{"compound": "Cd4HgZnTe6", "space_group": "P3m1", "method": "MACE-MPA-0 (machine-learned potential)", "cell volume V (12 atoms) [Å³]": 427.7, "volume per atom [Å³]": 35.64}
{"compound": "ThNi4Zn", "space_group": "P-6m2", "method": "GGA-PBEsol", "unit cell volume (6 atoms) [Å³]": 84.18}